First-principles data

Crystal & Symmetry & Method & Remark & Result \\
\hline
Ti2HF & P-4m2 & GGA-PBE & - & unit cell volume (Z = 1) 46.00 Å³ \\
Sc$_2$InTe & R3m, No. 160 & PET-OMAD-S (machine-learned potential) & - & unit cell volume (hexagonal axes, 12 atoms) 292.7 Å³; volume per atom 24.39 Å³ \\
Tl$_2$SnSb$_2$Se$_6$ & P-3, No. 147 & r²SCAN+rVV10 & - & unit cell volume 327.7 Å³; number of formula units Z 1 \\
CoCuGaAs & Pmn21 & SevenNet-l3i5 (machine-learned potential) & doubtful: it relaxed to a cell whose proportions differ from the given one's by over 8% & unit cell volume 112.7 Å³; number of atoms in the cell 8; volume per atom 14.09 Å³ \\
BaPbF$_4$ & I4$_1$/amd, No. 141 & r²SCAN & - & unit cell volume 444.2 Å³; number of atoms in the cell 24 \\
Co$_2$PdNi$_3$ & C2/m, No. 12 & EAM (force field) & - & unit cell volume 141.1 Å³; number of formula units Z 2 \\
HfTiNbSe$_6$ & R3, No. 146 & HSE06+D3(BJ) & - & unit cell volume (hexagonal axes) 570.7 Å³; number of atoms in the cell 27 \\
Gd$_6$C$_3$Cl$_5$ & C2/m, No. 12 & GGA-PBE & - & unit cell volume 629.4 Å³; number of atoms in the cell 28 \\
KMo3O9 & C2/m & r²SCAN+rVV10 & - & unit cell volume 303.9 Å³; number of atoms in the cell 26; volume per atom 11.69 Å³ \\
Cs$_4$Mn$_3$F$_{12}$ & Cmmm, No. 65 & r²SCAN+U & - & unit cell volume 668.8 Å³; number of atoms in the cell 38 \\
CsHSe & P-1, No. 2 & WC & - & unit cell volume (6 atoms) 194.3 Å³ \\
LaY$_2$Ni$_4$Zn$_2$ & C2/m, No. 12 & GGA-PBEsol & - & unit cell volume (Z = 2) 316.8 Å³; volume per atom 17.60 Å³ \\
manganese(II) selenide & P-3m1, No. 164 & r²SCAN & - & unit cell volume (4 atoms) 101.5 Å³; volume per atom 25.38 Å³ \\
CoCrZrO$_5$ & P2$_1$/c, No. 14 & r²SCAN+U & - & unit cell volume (Z = 8) 649.6 Å³ \\
cubic rubidium lead trifluoride & - & r²SCAN & - & unit cell volume 110.5 Å³; number of atoms in the cell 5 \\
LaZrN$_2$ & Fd-3m, No. 227 & r²SCAN+rVV10 & - & unit cell volume 934.4 Å³; number of formula units Z 16 \\
ZrRhAg$_2$ & I4/mmm, No. 139 & HSE & - & unit cell volume (8 atoms) 135.7 Å³ \\
germanium(IV) sulfide & P4$_2$/nmc, No. 137 & PET-OMat-S+D3(BJ) (machine-learned potential) & - & unit cell volume 129.4 Å³; number of atoms in the cell 6 \\
Ti$_2$In$_2$N & C2/m, No. 12 & GGA-PBEsol & - & unit cell volume 161.5 Å³; number of atoms in the cell 10; volume per atom 16.15 Å³ \\
Tc$_4$Al$_{11}$ & C2/m, No. 12 & r²SCAN & - & unit cell volume (Z = 2) 433.2 Å³; volume per atom 14.44 Å³ \\
In$_2$GaP$_3$ & P3m1, No. 156 & r²SCAN & - & unit cell volume 287.0 Å³; number of atoms in the cell 12; volume per atom 23.91 Å³ \\
BaPdP & P213 & r²SCAN & - & unit cell volume (12 atoms) 287.5 Å³ \\
Fe$_2$Co$_3$Ni$_3$ & Fmmm, No. 69 & MACE-MPA-0 (machine-learned potential) & - & unit cell volume 359.4 Å³; number of formula units Z 4; volume per atom 11.23 Å³ \\
trititanium tetranitride & R-3m, No. 166 & r²SCAN & - & unit cell volume (hexagonal axes, 21 atoms) 208.0 Å³ \\
Ba3Zr2Se3S4 & I4/mmm & r²SCAN+rVV10 & - & unit cell volume (Z = 2) 667.0 Å³ \\
ScTaFeGe2 & C2/m & MACE-MPA-0 (machine-learned potential) & - & unit cell volume (20 atoms) 317.7 Å³; volume per atom 15.88 Å³ \\
DyAsTe & Pnma & r²SCAN & - & unit cell volume (12 atoms) 302.9 Å³ \\
Sc3In2N5 & I4/mmm & PET-MAD-S 1.6 (machine-learned potential) & - & unit cell volume (20 atoms) 237.0 Å³ \\
WRuCo & P6$_3$/mmc, No. 194 & r²SCAN & - & unit cell volume 78.65 Å³; number of formula units Z 2; volume per atom 13.11 Å³ \\
potassium hexafluorostannate(IV) & P-3m1, No. 164 & SevenNet-0 (machine-learned potential) & - & unit cell volume (9 atoms) 148.5 Å³; volume per atom 16.50 Å³ \\
BaSrMgAs$_2$ & Cm, No. 8 & r²SCAN & - & unit cell volume (Z = 4) 617.9 Å³; volume per atom 30.89 Å³ \\
HfSTe & P3m1, No. 156 & rVV10 & - & unit cell volume 322.0 Å³; number of formula units Z 4 \\